Calculated properties

tetragonal La4SnP2 (No. 122) was studied in r2SCAN+rVV10, where its states at the Fermi level equals 0.84 per eV per atom.
rhombohedral La3Ni2Rh7 (No. 166) was studied in r2SCAN meta-GGA, where its states at the Fermi level equals 0.79 per eV per atom.
hexagonal CaAl2Ge2 (No. 194) was studied in r2SCAN meta-GGA, where its states at the Fermi level equals 0.11 per eV per atom.
Within r2SCAN meta-GGA, tetragonal Ca2RhCu3Ge4 (No. 115) is found to have a states at the Fermi level of 0.43 per eV per atom.
monoclinic ZrTiC (No. 12) was studied in r2SCAN meta-GGA, where its states at the Fermi level equals 0.64 per eV per atom.
Within r2SCAN meta-GGA, Sc10In3Te3 (P-62m) is found to have a states at the Fermi level of 0.49 per eV per atom.
Within r2SCAN meta-GGA, orthorhombic Cu2AuAl (No. 59) is found to have a states at the Fermi level of 0.27 per eV per atom.
Within r2SCAN meta-GGA, monoclinic CaCuGe3 (No. 10) is found to have a states at the Fermi level of 0.27 per eV per atom.
rhombohedral Sc8As3PSe4 (No. 166) was studied in r2SCAN meta-GGA, where its states at the Fermi level equals 0.42 per eV per atom.
Within r2SCAN meta-GGA, monoclinic La4IrPd (No. 15) is found to have a states at the Fermi level of 1.05 per eV per atom.
Within r2SCAN meta-GGA, Y2PdGe2 (C2/m) is found to have a states at the Fermi level of 0.42 per eV per atom.
Within r2SCAN meta-GGA, SrAu5Sb2 (Immm) is found to have a states at the Fermi level of 0.33 per eV per atom.